First-principles data

tetragonal cerium(III) vanadate (space group No. 141) by r²SCAN+U -> mean Bader basin volume V_Bader of Ce 17.0 Å³, mean Bader basin volume V_Bader of V 7.6 Å³, mean Bader basin volume V_Bader of O 16.1 Å³
Sc3B (space group Cmcm) by DFT-r2SCAN -> theoretical density 3.14 g/cm³, energy relative to the most stable decomposition products 110 meV atom⁻¹, cohesive energy (E_coh) 4.80 eV per atom, DOS at EF 0.86 per eV per atom
ordered PbGeS0.5Te1.5 (space group No. 160), biaxial ε∥ = +1.2%, (0001) plane by DFT-HSE06 -> cell volume per atom 30 Å3/atom
MgIn2Se4 (magnesium indium selenide) (space group No. 166), n-type conduction by r²SCAN with spin–orbit coupling (remark: The undoped crystal's own electrons and holes change the coefficient by 10 μV/K or more up to 10¹⁸ per cm³ at 900 K, and the second set's often at heavier doping and lower temperature too. Those values hang on the gap, and on giving electrons and holes the same relaxation time. r2SCAN usually makes a gap too narrow. HSE06 gives these bands a gap of 1.17 eV) -> (S²σ/τ)_max at T = 300 K 1.5 ×10¹⁰ W/(m K² s), (S²σ/τ)_max at T = 600 K 4.0 ×10¹⁰ W/(m K² s), (S²σ/τ)_max at T = 900 K 7.2 ×10¹⁰ W/(m K² s)
InGaP2 (space group P3m1), -2.25% uniaxial strain along [1-100], other dimensions held by DSH -> calculated band gap 1.6 eV [experiment: unstrained InGaP2 (phase not stated): band gap 1.8 eV]
Cs3MnO4 (space group No. 44) by r²SCAN+U -> Weiss temperature 0.27 K
antiperovskite Mn4N (space group Pm-3m), at 6 GPa by DFT-HSE06 -> electronic density of states near the Fermi level (within about 0.2 eV) 0.518 states/eV per atom, spin polarization ratio near the Fermi energy -81.76 %, maximum atom-resolved spin moment 4.184 μB [experiment: Mn4N (Pm-3m) at ambient pressure: ordered moment 3.8 μB (for Mn, 1a site)]
KSr(CO3)F (potassium strontium fluorocarbonate) (space group No. 187) by DFT-r2SCAN (remark: signs depend on the cell's orientation) -> nonlinear optical coefficient d22 1.95 pm/V
CoLa2NiSi4 (space group No. 38) by DFT-r2SCAN (remark: metallic, and in good metals electrons carry most of the heat) -> B/G 1.67, compressional wave velocity 5.82 km/s, transverse wave speed cT 3.36 km/s, mean sound speed 3.73 km/s, Debye temperature θD 424 K, glass limit of κ_lat 1.0 W/m·K
Al2GaO12P3 (space group No. 5) by DFT-r2SCAN -> powder d_eff 0.41 pm/V, maximum second-order NLO coefficient d for co-polarized fundamental and SH waves 0.64 pm/V, Miller coefficient 0.145 pm/V
chalcopyrite MgSb2Sn(213) surface by r²SCAN+rVV10 (remark: may be polar) -> surface energy per unit area 0.7 J/m²
CdCl6Cs2Pd (space group No. 139) by r²SCAN+rVV10 -> electron eff. mass (ab plane) 1.5 m0, electron effective mass along [001] 0.55 m0
CrMoF6 (space group R-3), (01-12) surface, ending in F over 2 F, from the bulk band edges by DFT-HSE06 -> surface ionisation energy 8.3 eV
AsBaFZn (space group No. 129) by DD-r²SCANH with spin-orbit coupling -> lowest direct band-to-band transition energy minus band gap in DD-r2SCANH 0.00 eV
HfMnGe (space group P-62m) by DFT-r2SCAN -> average spin moment ms per Mn site including the moments it induces 2.81 μB
Al3BaFe (space group No. 221) by DFT-r2SCAN -> slope of ln(magnetic moment) vs. ln(volume) 3.81, B 55.5 GPa